Calculated properties

- Cu2HgSiSe4 (I-42m): r²SCAN shear modulus 25.7 GPa, Young's modulus 68.3 GPa, Poisson ratio 0.33, density 6.19 g/cm³, hydrostatic bulk modulus 66.6 GPa, universal anisotropy index 0.89 [lab value: Cu2HgSiSe4 (wurtz-stannite, Pmn21): density = 6.248 g/cm³ (300 K, X-ray)]
- C26H34Ag2N10O6 (P-1): r2SCAN+rVV10 shear modulus 7.5 GPa, Young's modulus 19.8 GPa, Poisson ratio 0.32, density 1.90 g/cm³, hydrostatic bulk modulus 14.0 GPa, universal anisotropy index 6.4
- LaSe2S (Cmcm): r2SCAN+rVV10 shear modulus 30.4 GPa, Young's modulus 76.9 GPa, Poisson ratio 0.26, density 5.65 g/cm³, hydrostatic bulk modulus 47.2 GPa, universal anisotropy index 2.5
- C3H3CuN2 (P21/c): r2SCAN+rVV10 shear modulus 3.8 GPa, Young's modulus 10.4 GPa, Poisson ratio 0.39, density 1.96 g/cm³, hydrostatic bulk modulus 12.3 GPa, universal anisotropy index 14
- Cs3IO5 (Cmcm): r²SCAN shear modulus 13.8 GPa, Young's modulus 35.8 GPa, Poisson ratio 0.30, density 5.05 g/cm³, hydrostatic bulk modulus 27.7 GPa, universal anisotropy index 0.51
- Ti8FeAg3 (P4/mmm): r²SCAN shear modulus 61.9 GPa, Young's modulus 160 GPa, Poisson ratio 0.29, density 6.46 g/cm³, hydrostatic bulk modulus 129 GPa, universal anisotropy index 0.85
- Sc3Zn7Al2 (R-3m): r²SCAN shear modulus 56.2 GPa, Young's modulus 140 GPa, Poisson ratio 0.25, density 5.47 g/cm³, hydrostatic bulk modulus 92.3 GPa, universal anisotropy index 0.01
- CdSn2TeO8 (C2/c): r²SCAN shear modulus 70 GPa, Young's modulus 185 GPa
- Ni2Pd3 (C2/c): r²SCAN shear modulus 57 GPa
- Ga8Al7PbAs16 (Fmm2): r²SCAN shear modulus 40 GPa, Young's modulus 101 GPa
- BaAgF6 (P-1): r²SCAN shear modulus 22.0 GPa, Young's modulus 56.2 GPa, Poisson ratio 0.28, density 5.17 g/cm³, hydrostatic bulk modulus 40.9 GPa, universal anisotropy index 1.4
- beta-K2SO4-type Ba2SiO4: r²SCAN shear modulus 38 GPa, Young's modulus 98 GPa
- La6C2NS3 (C2/m): r²SCAN shear modulus 51.5 GPa, Young's modulus 131 GPa, Poisson ratio 0.27, density 5.82 g/cm³, hydrostatic bulk modulus 94.5 GPa, universal anisotropy index 0.39
- MnFe3O4 (P-1): r2SCAN+U shear modulus 58 GPa, Young's modulus 156 GPa
- YGaAl (Pnma): r²SCAN shear modulus 55.9 GPa, Young's modulus 137 GPa, Poisson ratio 0.22, density 5.02 g/cm³, hydrostatic bulk modulus 81.8 GPa, universal anisotropy index 0.41
- TiV2Pd9 (P-3m1): r²SCAN shear modulus 88 GPa, Young's modulus 227 GPa